Rb2W3O12Te (No. 159) by r²SCAN -> unit cell volume (Z = 2) 566.3 Å³, volume per atom 15.73 Å³
Sn2N2Se (No. 194) by SevenNet-l3i5 (machine-learned potential) -> cell volume (10 atoms) 163.7 Å³
BaCu5Se4 (I-4) by r²SCAN -> conventional cell volume (Z = 2) 391.6 Å³, volume per atom 19.58 Å³
WMoTa2Si2C6 (No. 8) by SevenNet-l3i5 (machine-learned potential) -> unit-cell volume 308.8 Å³, number of atoms in the cell 24